| formula | space group | case | theory | remark | result |
|---|---|---|---|---|---|
| Pt₃YbB₂ | P6/mmm, No. 191 | - | PET-OMat-S (machine-learned potential) | without LO-TO splitting | highest zone-center phonon 518 cm⁻¹ |
| Ni₁₂Nb₂P₇ | P6̄, No. 174 | - | r²SCAN | - | shear modulus 80.7 GPa; Young's modulus 216 GPa; Poisson ratio 0.34; density 7.66 g/cm³; hydrostatic bulk modulus 219 GPa; universal anisotropy index 0.02 |
| BiAc₂LiS₅ | Cmc2₁, No. 36 | - | r²SCAN | - | calculated least direct gap 1.83 eV; calculated band gap with spin-orbit coupling 1.21 eV |
| C₄H₂Cl₂N₂ | P2₁/c, No. 14 | - | r2SCAN+rVV10 | - | elastic constant (C46) 3.5 GPa |
| Fe3CuAl4 | P4/mmm | - | r²SCAN | - | reflectance (450 nm) 46 %; reflectance (550 nm) 52 %; reflectance (633 nm) 54 %; reflectance (650 nm) 55 % |
| Rh₆NbV | P4/mmm, No. 123 | - | PET-MAD-S 1.6 (machine-learned potential) | without LO-TO splitting | highest zone-center phonon 241 cm⁻¹ |
| Pd₂As | Cmc2₁, No. 36 | - | r²SCAN | - | share of the positive part of the expansion at 300 K that modes with a negative Grüneisen parameter cancel, by r2SCAN 24 %; mean linear thermal expansion at 300 K in the full quasi-harmonic approximation by r2SCAN 7.1 10⁻⁶/K |
| AuK₃O₃ | P2₁/c, No. 14 | - | r²SCAN | - | mean Bader basin volume (K) 19.6 Å³; mean Bader basin volume (Au) 21.3 Å³; mean Bader basin volume (O) 16.1 Å³ |
| h-BN | P6₃/mmc, No. 194 | uniaxial strain ∥ [11̄00]: -3.6% | rev-vdW-DF2 | - | electron effective mass 0.52 electron masses |
| SnRuLa₃ | Pm, No. 6 | - | r²SCAN | - | net spin moment (with spin-orbit coupling) 0.44 μB per formula unit |
| MgGa2S4 | I-4 | (100) surface | r²SCAN | - | surface energy 0.65 J/m² |
| R-3m RbLaS2(0001) on P63/mmc MoS2(0001) | - | - | r2SCAN+rVV10 | - | work of separation 0.249 J/m²; shortest distance across 3.41 Å; interface dipole -2.30 eV |
| InP | - | Mg–Zn defect pair (Mg_In–Zn_In) | r²SCAN | - | lowest energy found relative to the nearest pair (charge -2, 5.91 Å apart) -0.09 eV |
| PtCo₃ | Pmmm, No. 47 | - | r²SCAN | - | states at the Fermi level 0.73 per eV per atom |
| Pt₄Mg₃Sc₂ | C2/m, No. 12 | - | r²SCAN | - | colour CIELAB (L*) 81; colour CIELAB (a*) 2; colour CIELAB (b*) 13; colour CIELAB (C*) 14 |
| Al₇AgSr₂ | P4̄m2, No. 115 | - | r²SCAN | - | unscreened plasma energy of free electrons 4.04 eV; least unscreened plasma energy over polarisations 1.78 eV; lowest plasmon 12.75 eV; sunlight absorbed by an opaque piece 40 %; daylight through a 10 nm film 16 %; width of hyperbolic range 0.11 eV |